Calculated properties

| formula | space group | case | method | remark | result | observed |
|---|---|---|---|---|---|---|
| hafnium titanate | I-4m2 | (1+1) SL | GW (G0W0@PBEsol) | - | calculated VBM–CBM gap 4.20 eV | HfTiO4 (orthorhombic, Pbcn): optical gap = 3.42 eV (film, annealed, indirect allowed transition, XPS Hf:Ti 0.38:0.62, optical absorption) |
| Sr2Au | I4/mmm | - | r²SCAN | - | r2SCAN square-wire resistivity ρ (w = 8 nm, T = 300 K) 26.1 μΩ cm | - |
| KFeO3 | Fd-3m | double counting: following, kelvin: 600 | PBEsol+DMFT at 600 K with no U on the anions | - | DMFT magnetic-ion character of the band-edge states (lesser of the two edge values, 0 if there is no gap or a broad band defines it) 25 % | - |
| Cs2NaGaP2 | Ibam | - | rev-vdW-DF2 | - | calculated VBM–CBM gap 1.39 eV | - |
| NbS2ICl | P-1 | - | HSE | - | calculated VBM–CBM gap 2.20 eV | - |
| vanadyl molybdate | P4/n | - | r²SCAN+U | - | ΔE vs. competing phases -26 meV atom⁻¹ | - |
| Na3MoO3F3 | R3 | - | GGA-PBE | - | E_f -2.44 eV/atom | - |
| GaBSb2 | P3m1 | neutral Ga vacancy defect (Vac_{Ga}) (site 2 of 2), 32-site supercell | r²SCAN | - | average outward relaxation of the first-neighbor shell around the defect -0.303 angstrom; largest host-atom relaxation distance 0.343 angstrom | - |
| Ag2MnTe2 | Ibam | - | GGA-PBE | - | net magnetic moment μ 0.00 Bohr magnetons per atom | - |
| Li2OsNbO6 | R3 | - | r²SCAN | - | density 6.37 g/cc; crystal binding energy relative to isolated atoms 5.60 eV/atom | - |
| CsCdTl3 | I-4m2 | - | r²SCAN | - | E_f -0.08 eV/atom | - |
| Mn6Co11Ga15 | R-3m | - | r²SCAN | the magnetic order is undecided | maximum local magnetic moment 3.83 μ_B; magnetisation μ0M 0.00 T; absolute DOS spin polarization at EF 0.0 %; energy by which FM order is favored over the best competing order -12.4 meV per magnetic atom | - |
| SrCa2Rh | Cmcm | - | r²SCAN | - | net magnetic moment μ 0.00 Bohr magnetons per atom | - |
| RhSi3P3 | R3m | - | r²SCAN | - | average volume per atom 17.0 Å^3/atom | - |
| Pb2MgF6 | Fmm2 | - | G0W0@r²SCAN (with r²SCAN's spin-orbit coupling added) | - | calculated G0W0+SOC direct band gap 7.15 eV; calculated difference between the direct and fundamental band gaps (G0W0+SOC) 0.01 eV | - |
| LiNiH | P4/mmm | - | r²SCAN | the magnetic order is undecided | maximum local magnetic moment 0.10 μ_B; magnetisation μ0M 0.04 T; absolute DOS spin polarization at EF 10 %; energy by which FM order is favored over the best competing order -1.4 meV per magnetic atom | - |